crystal & space group & method & result \\
\hline
Li$_4$ZnN$_2$ & No. 166 & PBEsol & conventional cell volume (hexagonal axes, 21 atoms) 213.1 Å³ \\
H4NI & P4/nmm & rVV10 & volume of the unit cell (Z = 2) 162.4 Å³; volume per atom 13.53 Å³ \\
AgHf$_2$Se$_4$ & No. 194 & r²SCAN+rVV10 & unit cell volume 321.3 Å³; number of atoms in the cell 14 \\
ZrTi3C2 & P-3m1 & r²SCAN & unit cell volume (12 atoms) 172.4 Å³ \\
YAuO$_2$ & No. 194 & MS-PBEl & cell volume (Z = 2) 134.2 Å³; volume per atom 16.77 Å³ \\
rock-salt cadmium(II) selenide & - & r²SCAN & volume of the unit cell 183.2 Å³; number of atoms in the cell 8 \\
HfTi3N4 & I4/mmm & r²SCAN & unit cell volume 161.6 Å³; number of atoms in the cell 16 \\
HfS2 & P63mc & rev-vdW-DF2 & volume of the unit cell (Z = 2) 133.7 Å³ \\
GaAlS$_3$ & No. 12 & PBE & cell volume V (20 atoms) 390.7 Å³; volume per atom 19.54 Å³ \\
Ba$_2$ZrTiO$_6$ & No. 99 & PBEsol & unit cell volume 136.9 Å³; number of formula units Z 1 \\
CaSc$_2$SiSe$_6$ & No. 2 & r²SCAN+rVV10 & unit cell volume (Z = 2) 523.2 Å³; volume per atom 26.16 Å³ \\
ZnCo$_3$O$_4$ & No. 31 & r²SCAN & unit cell volume (Z = 2) 186.7 Å³ \\
Mn4FeIr3N & P4/mmm & r²SCAN & unit-cell volume (Z = 1) 112.7 Å³ \\
NiPd$_3$ & No. 58 & r²SCAN & volume of the unit cell (Z = 2) 113.2 Å³ \\
AlGe2U & #123 & revTPSS & cell volume (Z = 1) 71.84 Å³; volume per atom 17.96 Å³ \\
Sr$_2$AuP & No. 160 & BLYP & unit cell volume (hexagonal axes) 402.5 Å³; number of formula units Z 3; volume per atom 33.54 Å³ \\